| Crystal | Symmetry | Case | Functional | Remark | Result |
|---|---|---|---|---|---|
| Ag$_{3}$CrF$_{7}$ (silver chromium fluoride) | Cm, no. 8 | - | r2SCAN+U | - | ratio of bulk modulus to shear modulus 4.17; longitudinal speed of sound 3.74 km/s; shear-wave speed c$_{s}$ 1.59 km/s; mean sound speed 1.80 km/s; T$_{D}$ 225 K; minimum lattice thermal conductivity 0.68 W/m-K |
| PbSnTe$_{2}$ (lead tin telluride) | P4/mmm, no. 123 | electrons in the conduction band | HSE06+SOC | - | S (300 K, doping 1e+18 cm⁻³) -49 uV/K; S (300 K, doping 1e+19 cm⁻³) -127 uV/K; S (300 K, doping 1e+20 cm⁻³) -32 uV/K |
| C$_{30}$H$_{28}$B$_{2}$N$_{2}$O$_{4}$ | P$\bar{1}$, no. 2 | - | r2SCAN+rVV10 | - | elastic shear modulus 5.1 GPa; modulus of elasticity in tension 13.6 GPa; Poisson coefficient 0.33; crystal density 1.43 g/cc; bulk modulus B 12.0 GPa; Ranganathan–Ostoja-Starzewski anisotropy index 3.1 |
| La-Au-Al compound La$_{2}$Au$_{4}$Al$_{3}$ | Cmce, no. 64 | - | DFT-r2SCAN | - | volume 20.8 Å^3/atom |
| Au3ZrTe4 | P-43m | - | r2SCAN+rVV10 | - | volume-normalized absorption cross section of a small nanosphere in water (400–700 nm) 9.7 μm²/μm³; volume-normalized absorption cross section of a small nanosphere in water (700–1350 nm) 5.9 μm²/μm³ |
| mu-Nb6Co7 | R-3m | - | DFT-r2SCAN | metallic, and in good metals electrons carry most of the heat | ratio of bulk modulus to shear modulus 2.51; longitudinal speed of sound 5.85 km/s; shear-wave speed c$_{s}$ 2.98 km/s; mean sound speed 3.34 km/s; T$_{D}$ 414 K; minimum lattice thermal conductivity 1.1 W/m-K |
| Mo-Co-Al compound MoCo$_{2}$Al$_{3}$ | P4/mmm, no. 123 | - | DFT-r2SCAN | - | crystal density 6.521 g/cc; mean nearest-neighbour (NN) spacing 2.485 Å; a 2.801 Å; unit cell dimension c 9.566 Å; average nearest-neighbor distance around Co (CN = 8) 2.436 Å |
| Sc$_{8}$SiAs$_{3}$Te$_{4}$ | R$\bar{3}$m, no. 166 | neutral silicon-on-tellurium antisite (site 2 of 2), 32-atom cell | DFT-HSE06 | - | DOS near E$_{F}$ (about ±0.4 eV) 0.265 states/eV per atom |
| Pd2InSb | P21/c | - | DFT-r2SCAN | - | E$_{f}$ -0.51 eV/atom |
| EuGa$_{2}$As$_{2}$O$_{7}$ | R32, no. 155 | 151Eu Mössbauer parameters | DFT-r2SCAN | - | isomer shift (IS) at the Eu site relative to EuF$_{3}$ -14.4 mm/s; electric quadrupole interaction parameter eQV_zz for europium -9.95 mm/s; V$_{zz}$ at the Eu nucleus -7.92 ×10²¹ V/m²; electric field gradient asymmetry η at the europium nucleus 0.00 |
| SrGa$_{2}$P$_{2}$ (strontium gallium phosphide) | R$\bar{3}$m, no. 166 | - | r2SCAN+SOC | The undoped crystal's own electrons and holes change the coefficient by 10 μV/K or more up to 10¹⁸ per cm³ at 600 K and up to 10¹⁹ at 900 K, and the second set's often at heavier doping and lower temperature too. Those values hang on the gap, and on giving electrons and holes the same relaxation time. r2SCAN usually makes a gap too narrow. HSE06 gives these bands a gap of 0.56 eV | undoped a-axis Seebeck coefficient at 300 K -235 uV/K; undoped a-axis Seebeck coefficient at 600 K -204 uV/K; undoped a-axis Seebeck coefficient at 900 K -192 uV/K; thermopower S (undoped, c direction, 300 K) 503 uV/K; thermopower S (undoped, c direction, 600 K) 294 uV/K; thermopower S (undoped, c direction, 900 K) 230 uV/K |
| C | Fd$\bar{3}$m, no. 227 | defect pair of substitutional tin and the carbon self-interstitial | DFT-r2SCAN | Sn_C–C_i(-2) may not be converged | binding energy of the complex ((Sn$_\text{C}$–C$_\text{i}$)[2-] formed from Sn$_\text{C}$[0] + C$_\text{i}$[2-], isolated defects minus complex) 3.34 eV |